Crystal  Space group  Method  Remark  Formation energy [eV atom⁻¹]
Ba3Fe2PbO9  P-3m1  BLYP  not the ground state; doubtful: it includes the strain energy of another functional's geometry  -1.92
AgMnTe4Ti  Imma  HSE06 hybrid DFT  doubtful: it includes the strain energy of another functional's geometry  -0.49
Ba5AlRh2O11  Pnma  r2SCAN meta-GGA  -  -2.40
Mg2MnO6Ta  P1  r²SCAN+U  -  -2.85